Q: What does DFT-r2SCAN give for triclinic molybdenum nickel zinc nitride Mo6NiZn3N2 (space group P1)?
A: The cell volume is 307.7 Å³ and the number of atoms in the cell is 24.

Task: estimate the PET-OMat-S (machine-learned potential) result for Sn3Ge2Pb7 (space group Cm).
Answer: cell volume (Z = 2) 921.0 Å³

Task: estimate the MS0 result for tetragonal cesium silver bromide Cs3AgBr2 (space group I4/mmm).
Answer: cell volume (12 atoms) 618.6 Å³ and volume per atom 51.55 Å³

Q: What does PBE+U give for orthorhombic chromium iron niobium oxide CrFeNb2O8 (space group Imm2)?
A: The cell volume is 276.5 Å³ and the number of formula units Z is 2.

Task: estimate the DFT-r2SCAN result for hexagonal Au-Hg-Bi compound Au3HgBi2 (space group P-6m2).
Answer: cell volume 151.0 Å³ and number of formula units Z 1

Q: What does HSE06+D3 give for AlSF (space group Amm2)?
A: The cell volume (Z = 2) is 120.1 Å³.

Q: What does DFT (LDA) give for rhombohedral titanium vanadium carbide Ti2VC2 (space group R-3m)?
A: The cell volume (hexagonal axes) is 163.1 Å³ and the number of formula units Z is 3.

Task: estimate the DFT-PBEsol result for HfSnO4 (space group I41/a).
Answer: cell volume (24 atoms) 272.0 Å³

Q: What does DFT-PBEsol give for monoclinic Ge2STe (space group Cm)?
A: The cell volume is 182.4 Å³ and the number of formula units Z is 2.

Task: estimate the DFT-HSE06 result for rhombohedral Sr-Ag-In compound SrAgIn2 (space group R3m).
Answer: cell volume (hexagonal axes, 12 atoms) 349.1 Å³ and volume per atom 29.09 Å³

Task: estimate the DFT-r2SCAN result for orthorhombic ZrSi2CGe2 (space group Imm2).
Answer: cell volume 225.0 Å³, number of formula units Z 2 and volume per atom 18.75 Å³

Task: estimate the DFT-PBEsol result for tetragonal niobium nitride NbN (space group I41md).
Answer: cell volume 85.22 Å³ and number of formula units Z 4

Q: What does DFT-PBEsol give for Al4PbSi (space group R3m)?
A: The cell volume (hexagonal axes) is 368.9 Å³ and the number of atoms in the cell is 18.

Task: estimate the DFT-r2SCAN result for monoclinic yttrium gold fluoride YAuF6 (space group C2/m).
Answer: cell volume 518.4 Å³, number of formula units Z 4 and volume per atom 16.20 Å³

Task: estimate the DFT (LDA) result for tetragonal yttrium rhodium germanide YRhGe3 (space group I4mm).
Answer: cell volume (Z = 2) 181.0 Å³

Q: What does DFT-PBE give for tetragonal yttrium scandium nitride YScN2 (space group P4/mmm)?
A: The cell volume is 52.96 Å³ and the number of formula units Z is 1.

Q: What does DFT-r2SCAN give for orthorhombic lithium strontium nickel nitride Li3Sr3Ni4N4 (space group Immm)?
A: The cell volume (Z = 2) is 467.9 Å³.

Q: What does DFT-r2SCAN give for orthorhombic ZnMg2S2Se (space group Cmc21)?
A: The cell volume (24 atoms) is 544.0 Å³ and the volume per atom is 22.67 Å³.

Task: estimate the DFT-PBEsol result for tetragonal hafnium titanium tantalum germanide Hf3TiTa4Ge4 (space group I4mm).
Answer: cell volume 422.7 Å³ and number of formula units Z 2

Task: estimate the MS-B86bl result for rhombohedral Ir-Zn compound Ir2Zn3 (space group R-3m).
Answer: cell volume (hexagonal axes) 205.5 Å³, number of formula units Z 3 and volume per atom 13.70 Å³

Task: estimate the Stillinger-Weber (force field) result for Zn2SSe (space group P-4m2).
Answer: cell volume 85.91 Å³ and number of formula units Z 1

Q: What does DFT-r2SCAN give for monoclinic Y-Au-Ga compound YAu4Ga (space group P2/m)?
A: The cell volume is 117.2 Å³ and the number of atoms in the cell is 6.

Task: estimate the MACE-MPA-0 (machine-learned potential) result for trigonal AlGa5Sb4As2 (space group P3m1).
Answer: cell volume 338.9 Å³ and number of atoms in the cell 12

Task: estimate the DFT-r2SCAN result for tetragonal Sr2BrClF2 (space group P4mm).
Answer: cell volume (Z = 1) 125.7 Å³

Task: estimate the MACE-MPA-0 (machine-learned potential) result for Pt3NiGeSi3 (space group Pm).
Answer: cell volume 119.1 Å³ and number of formula units Z 1

Q: What does MACE-MPA-0 (machine-learned potential) give for hexagonal Ni-Sn compound NiSn (space group P63/mmc)?
A: The cell volume is 70.64 Å³ and the number of atoms in the cell is 4.

Q: What does vdW-DF3-opt1 give for BeCd3S2Te2 (space group Cm)?
A: The cell volume (16 atoms) is 413.2 Å³ and the volume per atom is 25.82 Å³.

Q: What does r2SCAN+rVV10 give for alpha-Al?
A: The cell volume (4 atoms) is 63.65 Å³.

Q: What does SevenNet-l3i5 (machine-learned potential) give for orthorhombic aluminum bismuth oxide AlBiO4 (space group Cmmm)?
A: The cell volume is 140.0 Å³ and the number of atoms in the cell is 12.

Task: estimate the DFT-r2SCAN result for orthorhombic Ca-Au-Al compound CaAu10Al2 (space group Fmmm).
Answer: cell volume 976.0 Å³ and number of atoms in the cell 52

Task: estimate the MACE-MPA-0 (machine-learned potential) result for tetragonal Ba2SbBr (space group P4/mmm).
Answer: cell volume (4 atoms) 170.4 Å³

Q: What does PET-OMat-S (machine-learned potential) give for AgCuIn2Se4 (space group Fmm2)?
A: The cell volume (Z = 4) is 866.1 Å³.